r2SCAN run on ScMgAl2 (P4/mmm), F_i finished: binding energy of a single interstitial F atom = 2.87 eV, effective volume of one added fluorine atom = 12.0 Å^3, total magnetic moment of the cell with one extra F atom relative to the pristine cell = 0.00 μB